Calculations on BaS4Sn3 (space group Pm, #6) with r2SCAN yield an electronic band gap at the r2SCAN level without SOC of 1.03 eV.
With r²SCAN with HSE06 band edges, we obtain for Ti vacancy in BaTi2O5 (space group Pnma) (site 4c at 0.15 0.25 0.59) a no. of unpaired e⁻ (charge -3) of 1 and a no. of unpaired e⁻ (charge -4) of 0.00.
With PBEsol, we obtain for NO2Tl (space group P3121, #152) a V/N of 15.9 Å³ per atom.
Calculations on Ba4LaNb3O15Ti (space group P3m1, #156) with HSE06 yield a calculated direct band gap of 4.12 eV and a calculated electronic band gap E_g with SOC included of 4.08 eV.
With HSE06, we obtain for a randomly substituted solid solution of CuIn0.75Al0.25Te2 (space group I-42d, #122) an E_c(k) − E_VBM at zone-boundary k = (0.5, 0.5, 0) of 1.61 eV.
Calculations on CaNb2O6 (space group C2/m, #12) with HSE06 yield an electronic dielectric constant of 3.75, an index of refraction (n) of 1.94, an optical anisotropy Δn of 0.186, a below-bandgap Fresnel reflectance of 0.102 and an α_e of 14.2 Å³ per formula unit. Experiment gives CaNb2O6 (fersmite, Pbcn) a refractive index of 2.19 (at 589 nm, greatest principal value, natural mineral, about 6 wt% rare-earth oxides and 2 wt% TiO2).
Calculations on NOP (space group P1, #1) with r²SCAN+SOC yield a SOC-corrected r2SCAN band gap of 5.74 eV.
Calculations on the (110) face of A15 Nb3Sn (outermost layer Sn, subsurface Nb) with r2SCAN yield a vacuum work function of 4.59 eV.